Calculations on orthorhombic HfO₂(010) in Pbcn, #60 with r2SCAN yield a surface formation energy of 1.5 J m-2.
With HSE06, we obtain for HgO2 in Pa-3 (at 10 GPa) (remark: doubtful) a theoretical band-gap energy of 1.1 eV.
With r2SCAN, we obtain for monoclinic PbP₂O₇ in P2₁, #4 an average Bader volume of Pb of 13.2 Å3, an average Bader volume of P of 2.8 Å3 and an average Bader volume of O of 16.5 Å3.
With r2SCAN, we obtain for ZrMnGe2 in P4/nmm a partial DOS of Zr 4d states at EF per eV and Zr atom of 0.41, a partial DOS of Mn 3d states at EF per eV and Mn atom of 0.55, a partial DOS of Ge 4s states at EF per eV and Ge atom of 0.020 and a partial DOS of Ge 4p states at EF per eV and Ge atom of 0.17.
With LDA, we obtain for orthorhombic AlGaPSb in Pmc2₁, #26 a lowest zone-centre optic mode frequency (negative when imaginary) of 52.54 cm⁻¹.
Calculations on hexagonal RbCdCO₃F in P6̄c2, #188 with r2SCAN yield a Vzz at the C nucleus of 2.97 ×10²¹ V/m², an EFG asymmetry parameter η at the C site of 0.00, a Vzz at the O nucleus of 11.8 ×10²¹ V/m², an EFG asymmetry parameter η at the O site of 0.54, a modulus of the oxygen nuclear quadrupole coupling e²Qq/h of 7.29 MHz and an O NQR frequency ν_NQR (highest line) of 2.08 MHz.
With r2SCAN+rVV10, we obtain for triclinic C₂₀H₂₂N₂O₁₀ in P1̄, #2 a C11 of 43.5 GPa, a C12 of 21.5 GPa, a C13 of 15.1 GPa, a C22 of 27.0 GPa, a C23 of 13.3 GPa and a C33 of 20.4 GPa.
With r2SCAN+rVV10, we obtain for Rh(O2)F4 in P-1 a K0 of 22 GPa.
With r2SCAN, we obtain for tetragonal Ni₂KS₂ in I4/mmm, #139 a λ_dip (reflectance) of 400 nm and a dip reflectance of 8 %.
Calculations on monoclinic UCr₂K₂S₆ in C2/m, #12 with r2SCAN yield a K0 of 43 GPa.
With r2SCAN, we obtain for triclinic LaH₆P₃O₆ in P1̄, #2 a La 5d electron count per atom (filled states) of 1.1, a centre of gravity of the occupied La 5d states with respect to the top of the valence band of -3.29 eV, a La 4f electron count per atom (filled states) of 0.2, a centre of gravity of the occupied La 4f states with respect to the top of the valence band of -2.16 eV, a H 1s electron count per atom (filled states) of 1.0 and a centre of gravity of the occupied H 1s states with respect to the top of the valence band of -3.95 eV.
Calculations on LaYScTe3 in P21/m with r2SCAN+rVV10 yield a μ0M of 0.087 T and a spin polarization of the density of states at the Fermi level of 47 %.
Calculations on triclinic B₆AsP₃Sb₂ in P1, #1 with r2SCAN yield a theoretical band-gap energy of 0.8 eV.
With r2SCAN+rVV10, we obtain for Rh(111)/ZrO₂(101) (tetragonal zirconia structure) (remark: this method failed a lab check: a work of adhesion's change between two substrates) an ideal work of separation (W_sep) of 1.56 J m-2, a work of adhesion (capped at twice the metal surface energy) of 1.56 J m-2 and a contact angle θ of 115 deg.
Calculations on tetragonal Mn₂YSi₂ in I4/mmm, #139 with LDA yield a total magnetic moment per atom of 0.6 μB/atom.
With r2SCAN, we obtain for monoclinic AlNi₄Fe in C2/m, #12 a ρ × λ (worst axis) of 22.0 ×10⁻¹⁶ Ω m².
With r2SCAN+D3(BJ), we obtain for monoclinic TeS₂ in C2, #5 (under biaxial strain of +3.6% in the (100) plane) a cell volume per atom of 27 A^3/atom.
With r2SCAN, we obtain for monoclinic NbCeO₄I in C2/m, #12 a Vzz at the Nb nucleus of 11.7 ×10²¹ V/m², an EFG asymmetry parameter η at the Nb site of 1, a modulus of the niobium nuclear quadrupole coupling e²Qq/h of 90.3 MHz, a Nb NQR frequency ν_NQR (highest line) of 13.8 MHz, a Vzz at the I nucleus of 55.5 ×10²¹ V/m² and an EFG asymmetry parameter η at the I site of 0.44.
With r2SCAN+U shifted to the HSE06 gap, we obtain for Rb8Co3O8 in C2/m a nb(589 nm) of 1.63, a principal refractive index at 589 nm (33° from a) of 1.76 and a refractive index (589 nm, 16° from c) of 1.84.
With PBEsol, we obtain for rhombohedral Ca₄N₂BrI in R3̄m, #166 a ΔHf of -1.4 eV atom⁻¹.
With MACE-MPA-0 (machine-learned potential), we obtain for orthorhombic Sn₂Ca in Cmcm, #63 a cell volume per atom of 28 A^3/atom.
With r2SCAN+rVV10, we obtain for Pm3̄m BaMoO₃(110) on a Pm3̄m ZrRu(110) substrate a separation work of 2.55 J m-2, a shortest distance across the interface of 2.04 Å and a V_CPD of -0.753 eV.
With r2SCAN+U, we obtain for monoclinic Ti₃Co₃Te₂O₁₆ in Cm, #8 a convex hull distance ΔE_hull of 124 meV atom⁻¹, a mass density of 4.95 g/cc and an E_form (SOC) of -1.864 eV atom⁻¹.
With r2SCAN+rVV10, we obtain for rhombohedral Er₂Cs₃Br₉ in R3̄c, #167 a me* in the ab plane of 9.1 m_0 and an electron effective mass along the c axis of 1.7 m_0.